Computed values

Q: What does PBEsol give for a (11-20) slab of ordered ZnSe0.2Te0.8 in #160 (4.2-Å-thick slab)?
A: The surface ionisation energy is 5.44 eV.

Q: What does HSE06 give for TlScF4 in #127?
A: The calculated smallest valence-to-conduction band separation at the same k-point is 5.59 eV.

Q: What does r2SCAN+rVV10 give for SrPtGa4Si2 in #166?
A: The largest plasma energy ħω_p along any direction is 4.18 eV and the plasma frequency spread Δωp (max − min) is 0.76 eV.

Q: What does an independent-particle absorption spectrum (r2SCAN+rVV10, shifted to HSE06's gap) give for CsAuSe3 in #15?
A: The high-frequency dielectric constant ε∞ in the independent-particle approximation is 6.89, the polarization anisotropy of the absorption onset is 0.13 eV and the calculated offset of the absorption edge above Eg is 0.35 eV.

Q: What does r2SCAN give for Co9H in I4/mmm?
A: The largest local moment is 1.99 Bohr magnetons, the μ_0M_s is 1.91 T, the magnitude of the spin polarisation of the Fermi-level density of states is 64 % and the FM stabilisation energy against the most favourable competing order is 282 meV per magnetic atom.

In the lab, Rb2CoI4 (Sr2GeS4 type, P21/m) shows a density of 4.02 g/cm³ (single crystal, measured density).
Q: What does r2SCAN+U+rVV10 give for Rb2CoI4 in #121?
A: The ρ is 4.22 g/cm^3 and the energy above the convex hull of competing phases is 34 meV atom⁻¹.

Task: estimate the an optimally tuned hybrid (PBE-based) result for Cs2HfF6 in #225.
Answer: tuned fraction of short-range exact exchange 42.8 % and Wannier spread Ω of the orbital used for tuning 1.37 Å²

Q: What does PBEsol give for white tin (Sn) (ε_biax = +4.5% in the (001) plane)?
A: The ρλ figure of merit for basal-plane transport is 7.478 10⁻¹⁶ Ω m², the c-axis resistivity–mean free path product is 9.011 10⁻¹⁶ Ω m², the energy relative to the unstrained structure is 33.40 meV atom⁻¹ and the mean biaxial stress (tension positive) is 3.938 GPa.

Task: estimate the HSE06 result for VO(AsO4) in #85.
Answer: calculated E_gap 3.81 eV

Q: What does r2SCAN give for Ba2CuO2Br in R-3m?
A: The stabilisation energy of the self-trapped hole relative to the delocalised hole is 0.47 eV and the separation between the STH level and the top of the valence band is 1.07 eV.

Task: estimate the PBE result for Rb4HfS4 in #114.
Answer: E_f -1.37 eV/atom

Q: What does r2SCAN give for NaLi3I4 in Pca21?
A: The optical dielectric constant is 2.94.